First-principles data

V6O11 [P-1], (102) surface, ending in V2O2 over O
functional: r2SCAN meta-GGA
E_vac − EF: 4.65 eV

rhombohedral LaAlO3 [R-3c], Cr on Al's site, in the growth that favours it most
functional: r2SCAN with HSE06 band edges
defect formation energy at the valence band maximum (q = +3): -3.39 eV
defect formation energy at the valence band maximum (q = +2): -2.78 eV
defect formation energy at the valence band maximum (q = +1): -1.67 eV
defect formation energy at the valence band maximum (q = 0): 0.15 eV
defect formation energy at the valence band maximum (q = -1): 5.67 eV

Ag2MgSc [P4/mmm, No. 123]
functional: r2SCAN meta-GGA
ρλ along the worst axis: 11.6 ×10⁻¹⁶ Ω m²

C4H9NaO7 [P-1], electrons
functional: r2SCAN + spin-orbit coupling
thermoelectric power (TEP) at 300 K with doping of 1e+18 per cubic centimetre: -656 μV/K
thermoelectric power (TEP) at 300 K with doping of 1e+19 per cubic centimetre: -458 μV/K
thermoelectric power (TEP) at 300 K with doping of 1e+20 per cubic centimetre: -260 μV/K
thermoelectric power (TEP) at 300 K with doping of 1e+21 per cubic centimetre: -78 μV/K